ordered Hf$_{0.5}$Ti$_{0.5}$Zn [P4/mmm], W atom occupying a Ti lattice site, 1 out of 8 by MS1 (remark: doubtful: it includes the strain energy of another functional's geometry) -> substitutional energy 1.91 eV
GeSi$_{11}$ [R3], Al atom occupying a Ge lattice site, 1 out of 4 by DFT-LDA (remark: doubtful: it includes the strain energy of another functional's geometry) -> substitutional energy 0.72 eV
MgFeRhPt [F$\bar{4}$3m], Zn atom occupying a Rh lattice site, 1 out of 8 by r2SCAN meta-GGA -> substitutional energy 0.96 eV
In$_{3}$Ga$_{3}$N$_{5}$As [Cm], C atom occupying a N lattice site (site 4 of 5), 1 out of 15 by r2SCAN meta-GGA (remark: doubtful) -> substitutional energy 1.11 eV
SrCa7 [Fm-3m], Y substituting for Sr, 1 in 4 by r2SCAN+SOC -> substitutional energy 0.35 eV
ScGa$_{2}$Al$_{3}$N$_{6}$ [P3m1], P atom occupying a N lattice site (site 4 of 6), 1 out of 18 by r2SCAN+rVV10 -> substitutional energy 3.03 eV
CuHgF5 [C2/m], Cd substituting for Hg, 1 in 4 by r2SCAN+D3(BJ)-ATM -> substitutional energy -2.59 eV
Sc$_{2}$InAl$_{3}$N$_{6}$ [Pmm2], O atom occupying a N lattice site (next to 4 Al and 2 In), 1 out of 24 by MACE-MPA-0 (machine-learned potential) -> substitutional energy -3.04 eV
hcp cobalt [P6$_{3}$/mmc], substitutional Ca, 1 out of 36 by SevenNet-l3i5 (machine-learned potential) -> substitutional energy 1.55 eV
S (sulfur) [P3$_{2}$], substitutional Mg (site 1 of 2), 1 out of 27 by rVV10 -> substitutional energy -1.25 eV
AlP (aluminum phosphide) [P4$_{2}$/mnm], S atom occupying a P lattice site, 1 out of 32 by WC (remark: doubtful: it includes the strain energy of another functional's geometry) -> substitutional energy 0.14 eV
WSe$_{6}$ICl$_{6}$ [P$\bar{1}$], P atom occupying a Se lattice site (site 3 of 3), 1 out of 12 by r2SCAN+D3(BJ)-ATM+SOC (remark: doubtful: it includes the strain energy of another functional's geometry) -> substitutional energy 0.47 eV
δ-Pd$_{2}$Al$_{3}$, vanadium atom occupying a Pd lattice site, 1 out of 18 by HSE06 hybrid DFT -> substitutional energy 2.48 eV
ordered In$_{0.25}$Ga$_{0.75}$ [P4mm], Mg atom occupying an In lattice site, 1 out of 8 by vdW-DF-cx (remark: doubtful: it includes the strain energy of another functional's geometry) -> substitutional energy -0.37 eV
Ba$_{3}$Cu$_{4}$P$_{4}$ [P$\bar{3}$m1], B atom occupying a P lattice site (3-fold site), 1 out of 12 by DFT (PBEsol) -> substitutional energy 3.75 eV
CuInSTe [Cc], P substituting for Te, 1 in 8 by r2SCAN+SOC (remark: doubtful: it includes the strain energy of another functional's geometry) -> substitutional energy 0.67 eV
DyAgCu4 [F-43m], In substituting for Ag, 1 in 4 by r2SCAN meta-GGA (remark: doubtful: the cells may be in different spin or electronic states, so their differences needn't come from the stated change) -> substitutional energy -1.00 eV
AlPO$_{4}$ (aluminum phosphate) [Cmcm], Ge atom occupying a P lattice site, 1 out of 8 by PET-OMat-S (machine-learned potential) -> substitutional energy 4.32 eV
Cd$_{2}$HgSeTe$_{2}$ [C2], P atom occupying a Te lattice site, 1 out of 8 by PBEsol+D3(BJ) (remark: doubtful: it includes the strain energy of another functional's geometry) -> substitutional energy 1.06 eV
Bi4Ge3O12 [I-43d], Ti substituting for Bi, 1 in 8 by r2SCAN meta-GGA -> substitutional energy -3.02 eV
TaIrCu$_{4}$ [F$\bar{4}$3m], Li atom occupying a Cu lattice site, 1 out of 16 by MACE-MPA-0 (machine-learned potential) -> substitutional energy -0.01 eV
tetragonal perovskite lead titanate, Sb atom occupying a Pb lattice site, 1 out of 8 by DFT (PBEsol) -> substitutional energy 1.09 eV
Co$_{2}$HfSi$_{2}$ [I4/mmm], Ca atom occupying a Hf lattice site, 1 out of 5 by r2SCAN+rVV10+SOC -> substitutional energy 1.01 eV
PtAgO$_{2}$ [P2/m], Hg atom occupying an Ag lattice site (site 2 of 2), 1 out of 6 by optB88-vdW (remark: doubtful: it includes the strain energy of another functional's geometry) -> substitutional energy 0.57 eV
scheelite-type BaWO4 [I41/a], Zr substituting for Ba, 1 in 4 by DFT (PBEsol) (remark: doubtful) -> substitutional energy 3.47 eV
ScOBr (scandium oxybromide), Ti atom occupying a Sc lattice site in a sheet, 1 out of 8 by HSE06 hybrid DFT -> substitutional energy 1.76 eV
B3 beryllium selenide, Si atom occupying a Be lattice site, 1 out of 27 by MACE-MPA-0 (machine-learned potential) -> substitutional energy 2.86 eV
Y$_{2}$ScInN$_{4}$ [C2/m], Sn atom occupying an In lattice site, 1 out of 4 by DFT (PBEsol) -> substitutional energy 0.61 eV
In$_{5}$S$_{8}$ [I$\bar{4}$m2], Cd atom occupying an In lattice site (4-fold site), 1 out of 10 by HSE06 hybrid DFT -> substitutional energy 1.45 eV
Mg$_{4}$Zn$_{4}$S$_{5}$Te$_{3}$ [P3m1], As atom occupying a Te lattice site (site 3 of 3), 1 out of 9 by MACE-MPA-0+D3(BJ) (machine-learned potential) -> substitutional energy 1.00 eV
Ca5Ag2Cd [Fmmm], Hg substituting for Ag, 1 in 8 by DFT (PBEsol) -> substitutional energy -0.55 eV
In$_{4}$P$_{2}$AsSb [I$\bar{4}$], Se atom occupying a P lattice site (site 1 of 2), 1 out of 10 by rVV10 (remark: doubtful: it includes the strain energy of another functional's geometry) -> substitutional energy -0.49 eV